WTiC2 [Pmm2]; r2SCAN meta-GGA; unit cell volume 42.45 Å³; number of formula units Z 1
Li2WF6 [P42/mnm]; r2SCAN+U; unit cell volume 200.3 Å³; number of formula units Z 2
rhombohedral V4W [R-3m, rhombohedral]; r2SCAN+SOC; volume of the conventional unit cell (hexagonal axes) 206.5 Å³; number of formula units Z 3
monoclinic AsPt16Si15 [Pm, monoclinic]; r2SCAN meta-GGA; cell volume V (32 atoms) 488.0 Å³; volume per atom 15.25 Å³
tetragonal Cu2O [P42/mnm, tetragonal]; r2SCAN meta-GGA; unit cell volume (Z = 2) 67.56 Å³
cubic AlNbNi2 [Fm-3m, cubic]; AM05; conventional cell volume 207.7 Å³; number of formula units Z 4
pyrochlore Lu2O7V2 [Fd-3m, cubic]; HSE06 hybrid DFT; unit cell volume (Z = 8) 967.8 Å³
tetragonal B2BaCoIr [I-4m2, tetragonal]; vdW-DF-cx; volume of the unit cell 160.0 Å³; number of formula units Z 2
hexagonal AsBBa3O3 [P63/mmc, hexagonal]; r2SCAN0; volume of the conventional unit cell 365.8 Å³; number of formula units Z 2
cubic CV; MS-B86bl; volume of the conventional unit cell 71.74 Å³; number of atoms in the cell 8; volume per atom 8.968 Å³
orthorhombic Al3CuN5P [C2221, orthorhombic]; r2SCAN meta-GGA; unit cell volume 401.6 Å³; number of formula units Z 4
monoclinic Cd4Hg3I2Te6 [Cm, monoclinic]; r2SCAN+rVV10; unit cell volume (Z = 2) 1070 Å³
B2Nb2S7O [Cm]; DFT (PBEsol); conventional cell volume 388.6 Å³; number of formula units Z 2; volume per atom 16.19 Å³
monoclinic Se2SnTe2Zn2 [P2, monoclinic]; HSE06 hybrid DFT; unit cell volume (7 atoms) 204.6 Å³; volume per atom 29.23 Å³
monoclinic Cr5LiS8 [C2/m, monoclinic]; r2SCAN meta-GGA; cell volume V 468.7 Å³; number of formula units Z 2; volume per atom 16.74 Å³
orthorhombic B4Co [Pnnm, orthorhombic]; DFT (PBEsol); unit cell volume (Z = 2) 70.59 Å³
beta-Cl4Th; r2SCAN meta-GGA; volume of the unit cell 554.4 Å³; number of formula units Z 4
Ga5Al2P3Sb4 [R3m]; r2SCAN meta-GGA; volume of the conventional unit cell (hexagonal axes, Z = 3) 1056 Å³; volume per atom 25.14 Å³
triclinic Al30GeMnO48 [P1, triclinic]; PBE0; unit-cell volume (80 atoms) 670.4 Å³
monoclinic ordered Co3NiSi1.5Ge0.5 [Pm, monoclinic]; r2SCAN meta-GGA; cell volume 128.7 Å³; number of atoms in the cell 12
tetragonal FeLaO3 [P4/mbm, tetragonal]; r2SCAN meta-GGA; volume of the conventional unit cell (10 atoms) 120.6 Å³
tetragonal La2MgY [P4mm, tetragonal]; MACE-MPA-0 (machine-learned potential); unit-cell volume (4 atoms) 130.4 Å³; volume per atom 32.61 Å³
Al6P5As [P3m1]; PBE+D3; unit cell volume 251.9 Å³; number of formula units Z 1
orthorhombic HfNTi [Cmmm, orthorhombic]; r2SCAN meta-GGA; unit-cell volume (12 atoms) 165.7 Å³
kawazulite (Bi2SeTe2); DFT-LDA; volume of the unit cell (hexagonal axes, Z = 3) 464.2 Å³
w-BN; DFT (PBEsol); unit cell volume (4 atoms) 23.54 Å³
orthorhombic N6Sb4Se [Pnnm, orthorhombic]; r2SCAN+D4; unit cell volume (22 atoms) 444.9 Å³
monoclinic BiInPTl [Cc, monoclinic]; r2SCAN+D3(BJ); unit cell volume 512.4 Å³; number of formula units Z 4
hexagonal BF15O3Te3 [P63/m, hexagonal]; r2SCAN+D3(BJ); volume of the conventional unit cell 621.7 Å³; number of formula units Z 2
orthorhombic S2SnSr [Pmn21, orthorhombic]; DFT (PBEsol); unit cell volume 203.6 Å³; number of atoms in the cell 8
rocksalt AlP [Fm-3m, cubic]; r2SCAN meta-GGA; volume of the conventional unit cell 128.6 Å³; number of formula units Z 4; volume per atom 16.07 Å³
triclinic C29H33BNO2P [P1, triclinic]; r2SCAN+rVV10; unit cell volume 619.1 Å³; number of formula units Z 1